| Compound | Space group | System | Theory | Remark | Result | experiment |
|---|---|---|---|---|---|---|
| Mg2ZnIn3 | Cm | - | r2SCAN | - | spectral extent of optical hyperbolicity 0.00 eV; average imaginary part of the interband relative permittivity (800–2500 nm) 50 | - |
| RbBiCr2O8 | Pnna | - | r2SCAN | - | computed minimum direct band gap 2.52 eV; computed E_gap with SO coupling 2.36 eV | - |
| Si2CN4(100)/Sr3SiO(010) heterostructure | - | - | r²SCAN+rVV10 with HSE06 band edges | - | ΔE_v (Si2CN4 relative to Sr3SiO) -3.37 eV; ΔE_c (Si2CN4 relative to Sr3SiO) 1.71 eV | - |
| intermetallic VCo3Ga2 | P4/mmm, no. 123 | (110) face, t_film = 3.8 Å | PBEsol | - | electron work function 4.63 eV | - |
| epsilon-Ag3Sn | Pmmn, no. 59 | - | HISS | - | density of states N(E) averaged over approximately E_F ± 0.2 eV 0.209 states/eV per atom | - |
| sodalite (Na4Al3Si3O12Cl) | - | for T = 300 K | r2SCAN | - | ω at 50% κ_ph accumulation 45 1/cm; ω at 90% κ_ph accumulation 145 1/cm | - |
| lutetium iridium oxide Lu3IrO7 | P21/m, no. 11 | - | r2SCAN | - | B/G 1.87; speed of longitudinal sound waves 5.30 km s⁻¹; transverse elastic wave velocity v_t 2.96 km s⁻¹; average speed of sound 3.30 km s⁻¹; characteristic Debye temperature Θ 426 K; minimum phonon thermal conductivity 1.2 W m-1 K-1 | - |
| 8H-ZnS | - | - | r2SCAN | - | position of the strongest Raman peak 275 1/cm; Raman peak area percent (strongest line) 41; absolute Raman scattering efficiency of the strongest line 15 ×10⁻⁹ per cm per sr; total Raman scattering efficiency 37 ×10⁻⁹ per cm per sr; average electronic contribution to the dielectric constant 5.42 | ZnS (phase not stated): electronic permittivity = 5.2 |
| lanthanum palladium silicide La2Pd21Si6 | Fm-3m, no. 225 | - | r2SCAN | - | Im ε_inter at ħω = 0.5 eV 46; Im ε_inter at ħω = 0.75 eV 40; Im ε_inter at ħω = 1 eV 26; Im ε_inter at ħω = 1.25 eV 32; Im ε_inter at ħω = 1.5 eV 31; Im ε_inter at ħω = 2 eV 23 | - |
| zirconium chloride ZrCl4 | Pca21, no. 29 | - | r²SCAN+rVV10 shifted to the HSE06 gap | - | long-wavelength refractive index 1.91; electronic part of the relative permittivity (ε_el) 3.63; RI at 589 nm 1.96; birefringence Δn at long wavelengths 0.032; Δn(589 nm) 0.037; ν_d 24 | - |
| lanthanum titanium ruthenium oxide La2TiRuO6 | P21/c, no. 14 | - | r2SCAN | - | modulus of rigidity (G) 63 GPa; Young's modulus (Y) 171 GPa | - |
| zinc telluride (110)/magnesium oxide (100) heterostructure | - | - | r²SCAN+rVV10 with HSE06 band edges | - | ΔE_v (ZnTe relative to MgO) 1.17 eV; ΔE_c (ZnTe relative to MgO) -3.49 eV | - |
| BeIn2SnAs2P2 | C2 | - | LDA | - | computed band gap E_g 0.54 eV | - |
| indium gallium fluoride InGaF4 | C2/c, no. 15 | - | r2SCAN | - | m_e* (DOS) 0.54 mₑ; effective conduction band density of states (300 K) 9.8e+18 cm⁻³; energy of the next conduction band above the lowest one 0.90 eV; hole effective mass m_p* 1.0 mₑ; m*_DOS,h 1.6 mₑ; VB effective density of states at room temperature 5.2e+19 cm⁻³ | - |
| strontium scandium arsenide SrScAs | I4/mmm, no. 139 | - | r²SCAN+rVV10 | - | Fermi-level density of states 0.54 per eV per atom | - |
| bilayer NbCrSe5 | - | - | r²SCAN+rVV10 | - | normal stiffness K_n 54.8 GPa/nm; interlayer shear stiffness 35.3 GPa/nm; z_min(upper-layer nuclei) − z_max(lower-layer nuclei) 0.437 Å | - |
| double perovskite Ba2MgTeO6 | - | - | r2SCAN | - | longitudinal wave speed c_L in a polycrystal 6.033 km s⁻¹; transverse sound velocity v_t of the polycrystalline aggregate 3.533 km s⁻¹; Debye temperature Θ_D from the average sound velocity 490.8 K | - |
| BiSb3O9 | P21/m, no. 11 | - | r²SCAN shifted to the HSE06 gap | - | long-wavelength refractive index 2.07; electronic part of the relative permittivity (ε_el) 4.29; RI at 589 nm 2.13; birefringence Δn at long wavelengths 0.087; Δn(589 nm) 0.094; ν_d 26 | - |
| HoMnSi | Pnma | - | r2SCAN | - | modulus of rigidity (G) 59.6 GPa; Young's modulus (Y) 146 GPa; lateral contraction ratio ν 0.22; ρ_calc 7.33 g/cc; inverse volume compressibility 85.9 GPa; elastic anisotropy index Aᵁ 0.61 | - |
| Rb2ScIO6 | R-3m, no. 166 | - | r2SCAN | - | m* of holes parallel to the (001) plane 3.9 mₑ; effective hole mass along the crystallographic c axis 47 mₑ | - |
| molybdenum tantalum selenide MoTaSe4 | C2/m, no. 12 | - | PBEsol+DMFT | - | max. long-lived d moment (PM state) 0.316 μ_B; largest equal-time local magnetic moment of any d shell 1.837 μ_B; quasiparticle mass renormalisation 1.169 | - |
| Mg2NiIr5B2 | P4/mbm | B migration by the vacancy mechanism, path: the easiest that leads in all three directions | r²SCAN on a learned potential's paths | - | 3D migration barrier 2.98 eV | - |
| cubic carbon(100)/iridium(100), which rearranged | - | - | r²SCAN+rVV10 | an idealized interface; this method failed its lab check | inverse interface capacitance (electronic and ionic response) -2.4 m²/F; excess equivalent oxide thickness Δt_eq with ions relaxed in the field -0.8 Å | - |
| cobalt palladium arsenide Co2Pd4As3 | Amm2, no. 38 | - | r2SCAN | - | σ_abs/V for a small spherical nanoparticle in water at λ = 400–700 nm 15 μm²/μm³; σ_abs/V for a small spherical nanoparticle in water at λ = 700–1350 nm 4.7 μm²/μm³ | - |
| strontium calcium copper fluoride SrCa2CuF8 | P-1, no. 2 | for T = 300 K | r2SCAN | - | phonon thermal conductivity (κ_ph) 1.8 W m-1 K-1; isotopically pure lattice thermal conductivity 1.8 W m-1 K-1; lattice thermal conductivity at a grain size of 100 nm 1.6 W m-1 K-1; lattice thermal diffusivity (D_lat) 0.68 mm²/s; constant-volume heat capacity 2.62 MJ/(m³ K); anharmonic phonon linewidth as a percentage of phonon frequency (weighted by heat capacity) 6.3 | - |
| intermetallic WFeRhIr | I-4m2, no. 119 | - | r2SCAN | - | tungsten 5d density of states at the Fermi energy per eV per tungsten atom 0.50; iron 3d density of states at the Fermi energy per eV per iron atom 0.66; rhodium 4d density of states at the Fermi energy per eV per rhodium atom 0.33; iridium 5d density of states at the Fermi energy per eV per iridium atom 0.34 | - |
| zinc nickel manganese fluoride ZnNiMnF6 | P-31c, no. 163 | - | r²SCAN+U | - | average on-site harmonic force constant for zinc 184 N/m; average on-site harmonic force constant for nickel 245 N/m; average on-site harmonic force constant for manganese 143 N/m; average on-site harmonic force constant for fluorine 110 N/m | - |
| KMgBiI6 | P312 | at 3 GPa | TASK | - | directionally averaged hole effective mass (harmonic mean) 1.797 mₑ | - |
| hafnium chromium arsenide HfCrAs | P-62m, no. 189 | - | r2SCAN | - | atomic volume 16.3 Å3/atom | - |
| intermetallic ZrRh2 | P63/mmc, no. 194 | - | r2SCAN | - | σ_abs/V for a small spherical nanoparticle in water at λ = 400–700 nm 9.0 μm²/μm³; σ_abs/V for a small spherical nanoparticle in water at λ = 700–1350 nm 3.5 μm²/μm³ | - |
| amorphous B63Sr37 oxide | - | - | r²SCAN+rVV10 | a learned potential made the glass | harmonic specific heat at 500 K 0.748 kJ/(kg K); harmonic specific heat at 600 K 0.795 kJ/(kg K) | - |
| barium lutetium oxide BaLu2O4 | Pnma, no. 62 | neutral Lu vacancy, 4c position, (x, y, z) = (0.07, 0.25, 0.39), lutetium-rich environment | r2SCAN | - | formation energy of the unrelaxed defect 14.74 eV | - |